Simulation summary

LaScSn [P4/nmm] by r2SCAN -> La 5d contribution to N(EF) in states per eV per La atom 0.52, La 4f contribution to N(EF) in states per eV per La atom 0.081, Sc 3d contribution to N(EF) in states per eV per Sc atom 0.97, Sn 5s contribution to N(EF) in states per eV per Sn atom 0.012, Sn 5p contribution to N(EF) in states per eV per Sn atom 0.11
Ti3FeCu2Al3 [P-62m] by r2SCAN -> Ti 3d contribution to N(EF) in states per eV per Ti atom 0.96, Fe 3d contribution to N(EF) in states per eV per Fe atom 0.25, Cu 3d contribution to N(EF) in states per eV per Cu atom 0.17, Al 3p contribution to N(EF) in states per eV per Al atom 0.27
K2AgCu2Cl6 [C2/m] by r²SCAN+U+rVV10 -> Ag 4d contribution to N(EF) in states per eV per Ag atom 0.56, Cu 3d contribution to N(EF) in states per eV per Cu atom 0.31, Cl 3p contribution to N(EF) in states per eV per Cl atom 0.22
Sr2Pd3Zn [P63/mmc] by r2SCAN -> Sr 4d contribution to N(EF) in states per eV per Sr atom 0.51, Pd 4d contribution to N(EF) in states per eV per Pd atom 0.13, Zn 3d contribution to N(EF) in states per eV per Zn atom 0.006
SrPdPtGe2 [I-4m2] by r2SCAN -> Sr 4d contribution to N(EF) in states per eV per Sr atom 0.45, Pd 4d contribution to N(EF) in states per eV per Pd atom 0.37, Pt 5d contribution to N(EF) in states per eV per Pt atom 0.47, Ge 4s contribution to N(EF) in states per eV per Ge atom 0.056, Ge 4p contribution to N(EF) in states per eV per Ge atom 0.49
TbCr4Al8 [I4/mmm] by r2SCAN -> Tb 5d contribution to N(EF) in states per eV per Tb atom 0.41, Cr 3d contribution to N(EF) in states per eV per Cr atom 0.40, Al 3p contribution to N(EF) in states per eV per Al atom 0.14
ScFe3Ge2 [P6/mmm] by r2SCAN -> Sc 3d contribution to N(EF) in states per eV per Sc atom 0.33, Fe 3d contribution to N(EF) in states per eV per Fe atom 0.22, Ge 4s contribution to N(EF) in states per eV per Ge atom 0.013, Ge 4p contribution to N(EF) in states per eV per Ge atom 0.070
RuRhPt6 [P4/mmm] by r2SCAN -> Ru 4d contribution to N(EF) in states per eV per Ru atom 0.94, Rh 4d contribution to N(EF) in states per eV per Rh atom 1.83, Pt 5d contribution to N(EF) in states per eV per Pt atom 1.16
La4BiNTe [Cmcm] by r²SCAN+rVV10 -> La 5d contribution to N(EF) in states per eV per La atom 0.81, La 4f contribution to N(EF) in states per eV per La atom 0.087, Bi 6s contribution to N(EF) in states per eV per Bi atom 0.007, Bi 6p contribution to N(EF) in states per eV per Bi atom 0.083, N 2p contribution to N(EF) in states per eV per N atom 0.13, Te 5s contribution to N(EF) in states per eV per Te atom 0.016
Ti4VIr5 [Pmmm] by r2SCAN -> Ti 3d contribution to N(EF) in states per eV per Ti atom 0.83, V 3d contribution to N(EF) in states per eV per V atom 0.63, Ir 5d contribution to N(EF) in states per eV per Ir atom 0.22
RuAl6 [Cmcm] by r2SCAN -> Ru 4d contribution to N(EF) in states per eV per Ru atom 0.35, Al 3p contribution to N(EF) in states per eV per Al atom 0.18
Co2NiInC [P4/mmm] by r2SCAN -> Co 3d contribution to N(EF) in states per eV per Co atom 1.02, Ni 3d contribution to N(EF) in states per eV per Ni atom 0.36, In 5s contribution to N(EF) in states per eV per In atom 0.017, In 5p contribution to N(EF) in states per eV per In atom 0.15, C 2p contribution to N(EF) in states per eV per C atom 0.12